Computed values

C2H9BKN in P21/c, S on N's site, in equilibrium with the phases into which the crystal would decompose
functional: r2SCAN+rVV10 with HSE06 band edges
formation energy at the VBM for charge state 0: 3.55 eV
formation energy at the VBM for charge state -1: 6.65 eV

K3MnCrO8 in R3m, Pr on K's site, site 3a at 0 0 0, in equilibrium with the phases into which the crystal would decompose
functional: r2SCAN with HSE06 band edges
remark: further charges may be stable
formation energy at the VBM for charge state +2: -2.59 eV
formation energy at the VBM for charge state +1: -2.08 eV

monoclinic Cu₂CdGeTe₃S in Cm, #8, In_Cd defect, optimal growth conditions for forming the defect
functional: r2SCAN+rVV10 with HSE06 band edges
formation energy at the VBM for charge state +1: -0.07 eV
formation energy at the VBM for charge state 0: 0.67 eV
formation energy at the VBM for charge state -1: 2.04 eV

SrCa4P8 in C2/m, As on P's site, site 8j at 0.22 0.35 0.73, in the growth that favours it most
functional: r2SCAN with HSE06 band edges
formation energy at the VBM for charge state +1: 0.40 eV
formation energy at the VBM for charge state 0: 0.09 eV

pyrite-type MgTe2 in Pa-3, Mg vacancy, in the growth that favours it most
functional: r2SCAN+rVV10 with HSE06 band edges
remark: further charges may be stable
formation energy at the VBM for charge state +2: 2.43 eV
formation energy at the VBM for charge state 0: 1.89 eV
formation energy at the VBM for charge state -1: 2.15 eV
formation energy at the VBM for charge state -2: 2.62 eV

monoclinic AuGaS₂ in Cc, #9, N_S defect, 4a site, fractional coordinates 0.26, 0.17, 0.77, growth limit where the defect forms most readily
functional: r2SCAN with HSE06 band edges
remark: further charges may be stable
formation energy at the VBM for charge state 0: 3.18 eV
formation energy at the VBM for charge state -1: 3.60 eV

Y4Al2O9 in P21/c, Y vacancy, site 4e at 0.41 0.63 0.06, in the growth that favours it most
functional: r2SCAN with HSE06 band edges
formation energy at the VBM for charge state +3: 3.48 eV
formation energy at the VBM for charge state +2: 3.73 eV
formation energy at the VBM for charge state +1: 4.64 eV
formation energy at the VBM for charge state 0: 6.03 eV
formation energy at the VBM for charge state -1: 7.81 eV
formation energy at the VBM for charge state -2: 9.23 eV

NaPbB5O9 in P21/c, Pb vacancy, in the growth that favours it most
functional: r2SCAN with HSE06 band edges
formation energy at the VBM for charge state +1: 2.83 eV
formation energy at the VBM for charge state -1: 4.34 eV
formation energy at the VBM for charge state -2: 7.20 eV

tetragonal KAgO in I4/mmm, #139, N_O defect, optimal growth conditions for forming the defect
functional: r2SCAN with HSE06 band edges
formation energy at the VBM for charge state +3: 4.23 eV
formation energy at the VBM for charge state +2: 3.56 eV
formation energy at the VBM for charge state +1: 4.16 eV
formation energy at the VBM for charge state 0: 3.40 eV
formation energy at the VBM for charge state -1: 5.82 eV

monoclinic Rb₂YScTe₄ in P2/m, #10, F_Te defect, 2m position, fractional coordinates 0.24, 0, 0.7, growth conditions minimizing the defect's E_f
functional: r2SCAN+rVV10 with HSE06 band edges
formation energy at the VBM for charge state +1: -0.33 eV
formation energy at the VBM for charge state 0: 1.37 eV

orthorhombic SrTeO₄ in Pbcn, #60, Li_Sr defect, optimal growth conditions for forming the defect
functional: r2SCAN with HSE06 band edges
formation energy at the VBM for charge state +2: 2.16 eV
formation energy at the VBM for charge state 0: 2.38 eV
formation energy at the VBM for charge state -1: 4.21 eV

Ba3Hf2O7 in I4/mmm, Ba vacancy, site 4e at 0 0 0.19, in the growth that favours it most
functional: r2SCAN with HSE06 band edges
formation energy at the VBM for charge state +2: 4.19 eV
formation energy at the VBM for charge state -1: 4.73 eV
formation energy at the VBM for charge state -2: 5.77 eV

SrCu2GeSe4 in Ama2, Al on Ge's site, in the growth that favours it most
functional: r2SCAN with HSE06 band edges
formation energy at the VBM for charge state 0: 1.02 eV
formation energy at the VBM for charge state -1: 1.11 eV

rhombohedral InSiTe in R3̄m, #166, Hᵢ defect, optimal growth conditions for forming the defect
functional: r2SCAN+rVV10 with HSE06 band edges
formation energy at the VBM for charge state +1: 1.36 eV
formation energy at the VBM for charge state -1: 1.96 eV

Mg2TeSe in P3m1, interstitial Te, in the growth that favours it most
functional: r2SCAN+rVV10 with HSE06 band edges
formation energy at the VBM for charge state +3: 1.54 eV
formation energy at the VBM for charge state +2: 1.24 eV
formation energy at the VBM for charge state +1: 1.49 eV
formation energy at the VBM for charge state 0: 2.03 eV
formation energy at the VBM for charge state -1: 4.39 eV

orthorhombic Ge₄Se₉ in Pca2₁, #29, P_Se defect, 4a site, fractional coordinates 0.18, 0.54, 0.81, growth limit where the defect forms most readily
functional: r2SCAN+rVV10 with HSE06 band edges
formation energy at the VBM for charge state +1: 0.77 eV
formation energy at the VBM for charge state 0: 1.56 eV
formation energy at the VBM for charge state -1: 2.44 eV

orthorhombic Ag₂GeTe₂S in Cmc2₁, #36, F_S defect, optimal growth conditions for forming the defect
functional: r2SCAN+rVV10 with HSE06 band edges
formation energy at the VBM for charge state -1: 0.79 eV

monoclinic RhAs₂ in P2₁/c, #14, O_As defect, Wyckoff position 4e (0.16, 0.13, 0.82), at the chemical potential limit most favorable to the defect
functional: r2SCAN with HSE06 band edges
remark: further charges may be stable
formation energy at the VBM for charge state +1: 1.44 eV
formation energy at the VBM for charge state 0: 1.72 eV
formation energy at the VBM for charge state -1: 1.98 eV

tetragonal AgCuAl₂Te₄ in I4̄2m, #121, V_Al defect, optimal growth conditions for forming the defect
functional: r2SCAN+rVV10 with HSE06 band edges
remark: further charges may be stable
formation energy at the VBM for charge state -2: 2.35 eV
formation energy at the VBM for charge state -3: 3.52 eV

triclinic K₂Au₂SnS₄ in P1̄, #2, Mn_Sn defect, optimal growth conditions for forming the defect
functional: r2SCAN+rVV10 with HSE06 band edges
formation energy at the VBM for charge state -1: 1.99 eV
formation energy at the VBM for charge state -2: 4.03 eV
formation energy at the VBM for charge state -3: 7.38 eV

CuGa2AsS2 in I-4m2, Cu vacancy, in the growth that favours it most
functional: r2SCAN with HSE06 band edges
formation energy at the VBM for charge state 0: 0.82 eV
formation energy at the VBM for charge state -1: 0.90 eV

rhombohedral Lu₃ScO₆ in R3̄, #148, Scᵢ defect, optimal growth conditions for forming the defect
functional: r2SCAN with HSE06 band edges
formation energy at the VBM for charge state +3: -9.52 eV
formation energy at the VBM for charge state +2: -5.61 eV
formation energy at the VBM for charge state 0: 4.13 eV
formation energy at the VBM for charge state -1: 9.92 eV
formation energy at the VBM for charge state -2: 16.35 eV

orthorhombic Ag₂HgSiS₄ in Pmn2₁, #31, V_Si defect, optimal growth conditions for forming the defect
functional: r2SCAN with HSE06 band edges
remark: further charges may be stable
formation energy at the VBM for charge state +3: 0.59 eV
formation energy at the VBM for charge state +2: 0.45 eV
formation energy at the VBM for charge state +1: 1.22 eV
formation energy at the VBM for charge state 0: 1.89 eV
formation energy at the VBM for charge state -1: 3.05 eV
formation energy at the VBM for charge state -2: 4.14 eV

Cu2HgGeSeS3 in Cm, F on Se's site, in the growth that favours it most
functional: r2SCAN with HSE06 band edges
remark: further charges may be stable
formation energy at the VBM for charge state +1: 0.34 eV
formation energy at the VBM for charge state -1: 2.09 eV
formation energy at the VBM for charge state -2: 3.41 eV
formation energy at the VBM for charge state -3: 4.91 eV